Calculated properties

| Compound | Symmetry | Method | Result |
|---|---|---|---|
| Cd5ZnS5Se | P3m1 | PET-OMAD-S (machine-learned potential) | conventional cell volume (12 atoms) 292.2 Å³ |
| AuO₂Ru | C2/m, no. 12 | r2SCAN meta-GGA | unit cell volume (Z = 40) 1979 Å³; volume per atom 12.37 Å³ |